Simulation summary

* Si₁₆BC₁₄N (space group P4̄2m, tetragonal): Boltzmann equation in r2SCAN ratio of the best direction's lattice thermal conductivity to the worst's at 300 K by the Boltzmann equation in r2SCAN 1.22, lattice thermal conductivity in its worst direction at 300 K by the Boltzmann equation in r2SCAN 241.57 W/(m K), mean width of the phonons, as a share of their frequency, at 300 K by the Boltzmann equation in r2SCAN 0.16 %, mean lattice thermal conductivity at 300 K by the Boltzmann equation in r2SCAN 277.56 W/(m K), mean lattice thermal conductivity in r2SCAN at 300 K in grains of 20 nm 28.8 W/(m K)
* SnIn₂S (space group I4̄2d, tetragonal): Boltzmann equation in r2SCAN+rVV10 (remark: without scattering by electrons) ratio of the best direction's lattice thermal conductivity to the worst's at 300 K by the Boltzmann equation in r2SCAN 1.07, lattice thermal conductivity in its worst direction at 300 K by the Boltzmann equation in r2SCAN 4.13 W/(m K), mean lattice thermal conductivity at 300 K by the Boltzmann equation in r2SCAN 4.32 W/(m K)